Within r2SCAN+rVV10, amorphous Al₂₀.₉Si₂₀.₁O₃₃.₆N₂₅.₃ (remark: a learned potential made the glass) is found to have a high-frequency relative permittivity (ε∞) of 3.20 and a relative permittivity εr (static) of 7.59.

amorphous silicon phosphorus magnesium potassium oxide (Si₀.₇₅P₀.₁₁Mg₀.₀₈K₀.₀₆O₁.₈₈₅) was studied in r2SCAN+rVV10 (remark: a learned potential made the glass), where its high-frequency relative permittivity (ε∞) equals 2.18 and its relative permittivity εr (static) equals 4.58.

amorphous tantalum aluminum titanium oxide (Ta₀.₃₈Al₀.₃₆Ti₀.₂₆O₂.₀₁) was studied in r2SCAN+rVV10 (remark: a learned potential made the glass), where its high-frequency relative permittivity (ε∞) equals 3.98 and its relative permittivity εr (static) equals 15.8.

Within r2SCAN+rVV10, amorphous bismuth lead aluminum oxide (Bi₀.₅₃Pb₀.₂₈Al₀.₁₉O₁.₃₆) (remark: a learned potential made the glass) is found to have a high-frequency relative permittivity (ε∞) of 4.83 and a relative permittivity εr (static) of 22.7.

Within r2SCAN+rVV10, amorphous tantalum titanium tungsten oxide (Ta₀.₄₈Ti₀.₂₆W₀.₂₆O₂.₅) (remark: a learned potential made the glass) is found to have a high-frequency relative permittivity (ε∞) of 4.28 and a relative permittivity εr (static) of 20.2.

Within r2SCAN+rVV10, amorphous tantalum niobium hafnium germanium oxide (Ta₀.₃₉Nb₀.₃₁Hf₀.₁₈Ge₀.₁₂O₂.₃₅) (remark: a learned potential made the glass) is found to have a high-frequency relative permittivity (ε∞) of 4.11 and a relative permittivity εr (static) of 17.2.

amorphous Al-Zr-O (cation ratio Al:Zr = 92:8) was studied in r2SCAN+rVV10 (remark: a learned potential made the glass), where its high-frequency relative permittivity (ε∞) equals 2.99 and its relative permittivity εr (static) equals 10.5.

Within r2SCAN+rVV10, amorphous Si₃₈.₉O₂₇.₅N₃₃.₆ (remark: a learned potential made the glass) is found to have a high-frequency relative permittivity (ε∞) of 3.30 and a relative permittivity εr (static) of 6.90.

amorphous ITO (Sn:In = 76:24) was studied in r2SCAN+rVV10 (remark: a learned potential made the glass), where its high-frequency relative permittivity (ε∞) equals 4.46 and its relative permittivity εr (static) equals 16.2.

Within r2SCAN+rVV10, amorphous Sb54Se46 (remark: a learned potential made the glass) is found to have a high-frequency relative permittivity (ε∞) of 17.5 and a relative permittivity εr (static) of 47.0.

amorphous In-Mg-O (cation ratio In:Mg = 79:21) was studied in r2SCAN+rVV10 (remark: a learned potential made the glass), where its high-frequency relative permittivity (ε∞) equals 4.32 and its relative permittivity εr (static) equals 15.9.

Within r2SCAN+rVV10, amorphous (Hf₀.₅₁Ti₀.₃₉Zr₀.₁)O₂ (remark: a learned potential made the glass) is found to have a high-frequency relative permittivity (ε∞) of 4.74 and a relative permittivity εr (static) of 22.4.

amorphous Si-Al-O (cation ratio Si:Al = 81:19) was studied in r2SCAN+rVV10 (remark: a learned potential made the glass), where its high-frequency relative permittivity (ε∞) equals 2.20 and its relative permittivity εr (static) equals 4.18.

Within r2SCAN+rVV10, amorphous SiB₂C₂.₂₆₃ (2.527 g/cm3) (remark: a learned potential made the glass) is found to have a high-frequency relative permittivity (ε∞) of 8.82 and a relative permittivity εr (static) of 12.8.

Within r2SCAN+rVV10, amorphous Si70La25Zr5 oxide (remark: a learned potential made the glass) is found to have a high-frequency relative permittivity (ε∞) of 2.81 and a relative permittivity εr (static) of 9.17.

amorphous hafnium aluminum zirconium oxide (Hf₀.₄₈Al₀.₄Zr₀.₁₂O₁.₈) was studied in r2SCAN+rVV10 (remark: a learned potential made the glass), where its high-frequency relative permittivity (ε∞) equals 3.91 and its relative permittivity εr (static) equals 17.2.

Within r2SCAN+rVV10, amorphous silicon boron oxide (Si₀.₆₆B₀.₃₄O₁.₈₃) (remark: a learned potential made the glass) is found to have a high-frequency relative permittivity (ε∞) of 2.11 and a relative permittivity εr (static) of 3.57.

amorphous Sb22Ge14Se64 was studied in r2SCAN+rVV10 (remark: a learned potential made the glass), where its high-frequency relative permittivity (ε∞) equals 8.13 and its relative permittivity εr (static) equals 15.1.

amorphous tin indium tungsten oxide (Sn₀.₄₄In₀.₃₆W₀.₂O₂.₀₂) was studied in r2SCAN+rVV10 (remark: a learned potential made the glass), where its high-frequency relative permittivity (ε∞) equals 4.19 and its relative permittivity εr (static) equals 14.3.

Within r2SCAN+rVV10, amorphous Si40Al36La24 oxide (remark: a learned potential made the glass) is found to have a high-frequency relative permittivity (ε∞) of 2.90 and a relative permittivity εr (static) of 10.4.

amorphous tin silicon gallium oxide (Sn₀.₇Si₀.₂₁Ga₀.₀₉O₁.₉₅₅) was studied in r2SCAN+rVV10 (remark: a learned potential made the glass), where its high-frequency relative permittivity (ε∞) equals 3.68 and its relative permittivity εr (static) equals 12.3.

Within r2SCAN+rVV10, amorphous Ge26Se56Te18 (remark: a learned potential made the glass) is found to have a high-frequency relative permittivity (ε∞) of 8.04 and a relative permittivity εr (static) of 11.4.

amorphous tantalum bismuth oxide (Ta₀.₅₃Bi₀.₄₇O₂.₀₃) was studied in r2SCAN+rVV10 (remark: a learned potential made the glass), where its high-frequency relative permittivity (ε∞) equals 4.82 and its relative permittivity εr (static) equals 28.2.

Within r2SCAN+rVV10, amorphous Hf-Lu-O (cation ratio Hf:Lu = 87:13) (remark: a learned potential made the glass) is found to have a high-frequency relative permittivity (ε∞) of 4.37 and a relative permittivity εr (static) of 21.5.

amorphous silicon zirconium boron oxide (Si₀.₆₉Zr₀.₂₄B₀.₀₇O₁.₉₆₅) was studied in r2SCAN+rVV10 (remark: a learned potential made the glass; the cells have voids), where its high-frequency relative permittivity (ε∞) equals 2.54 and its relative permittivity εr (static) equals 5.89.

Within r2SCAN+rVV10, amorphous zirconium aluminum niobium yttrium oxide (Zr₀.₃₆Al₀.₂₆Nb₀.₂₃Y₀.₁₅O₁.₉₁) (remark: a learned potential made the glass) is found to have a high-frequency relative permittivity (ε∞) of 4.21 and a relative permittivity εr (static) of 19.2.

amorphous Sn56Zn44 oxide was studied in r2SCAN+rVV10 (remark: a learned potential made the glass), where its high-frequency relative permittivity (ε∞) equals 4.31 and its relative permittivity εr (static) equals 15.7.

Within r2SCAN+rVV10, amorphous silicon calcium oxide (Si₀.₅₃Ca₀.₄₇O₁.₅₃) (remark: a learned potential made the glass) is found to have a high-frequency relative permittivity (ε∞) of 2.64 and a relative permittivity εr (static) of 8.60.

amorphous Hf76Ge24 oxide was studied in r2SCAN+rVV10 (remark: a learned potential made the glass), where its high-frequency relative permittivity (ε∞) equals 3.96 and its relative permittivity εr (static) equals 15.0.

amorphous ITZO (In:Sn:Zn = 37:36:27) was studied in r2SCAN+rVV10 (remark: a learned potential made the glass), where its high-frequency relative permittivity (ε∞) equals 4.40 and its relative permittivity εr (static) equals 15.1.